{"compound": "LaYW2N6", "space_group": "No. 38", "method": "MS2", "remark": "doubtful: it includes the strain energy of another functional's geometry", "enthalpy of mixing ΔH_mix from the Cmcm end members YWN3 and LaWN3 [meV per atom]": 16.74}